Q: What does vdW-DF-cx give for ZrMoSe₃Te [P3m1]?
A: The cell volume (Z = 1) is 140.3 Å³.

Q: What does r2SCAN meta-GGA give for Y3Ru2Si3 [Cmcm]?
A: The unit cell volume (Z = 4) is 617.0 Å³.

Task: estimate the PET-OMat-S (machine-learned potential) result for Co₃NiCu₂In₂ [Fmmm].
Answer: volume of the unit cell 429.1 Å³ and number of atoms in the cell 32

Task: estimate the GGA-PBEsol result for Mg₄Pt₂Ga₃ [C2/m].
Answer: unit-cell volume 317.5 Å³ and number of atoms in the cell 18